Calculated properties

Within r²SCAN+rVV10, a Na(110) coating on LiF(001) is found to have a separation between the metal and substrate slabs of 3.07 Å. Within r²SCAN+rVV10, a Ga(010) coating on HfN(001) is found to have a separation between the metal and substrate slabs of 2.40 Å. Within r²SCAN+rVV10, 1L-SnSe₂ in contact with TaN(100) (remark: the sheet didn't stay whole) is found to have a sheet-to-surface distance of 2.44 Å, a contact work function of 3.18 eV and a VL shift on addition of the two-dimensional layer of 1.93 eV. Within r²SCAN+rVV10, Zr(0001) on Hf-ended SrHfO3(010) (orthorhombic perovskite structure) is found to have a separation between the metal and substrate slabs of 1.51 Å. a Pt(111) coating on TiSi-terminated Ti₅Si₃(101̄1) was studied in r²SCAN+rVV10, where its separation between the metal and substrate slabs equals -1.06 Å. Within r²SCAN+rVV10, an Ir(001) coating on TiO2-terminated SrTiO₃(001) is found to have a separation between the metal and substrate slabs of 2.07 Å. Within r²SCAN+rVV10, Pt3Sn(111) on ZrSiO4(100) (zircon structure) is found to have a separation between the metal and substrate slabs of 2.00 Å. Within r²SCAN+rVV10, a Pd(001) coating on quartz-structured SiO₂(0001) is found to have a separation between the metal and substrate slabs of 2.88 Å. a Na(110) coating on polar orthorhombic hafnia-structured ZrO₂(100) was studied in r²SCAN+rVV10, where its separation between the metal and substrate slabs equals 1.46 Å. an Au(111) coating on corundum-structured Al₂O₃(112̄0) was studied in r²SCAN+rVV10, where its separation between the metal and substrate slabs equals 2.29 Å. Within r²SCAN+rVV10, a Fe(110) coating on Y₂O₃(110) is found to have a separation between the metal and substrate slabs of 2.05 Å. Within r²SCAN+rVV10, Ni(111) on YOF(0001) (rhombohedral oxyfluoride structure) is found to have a separation between the metal and substrate slabs of 2.24 Å.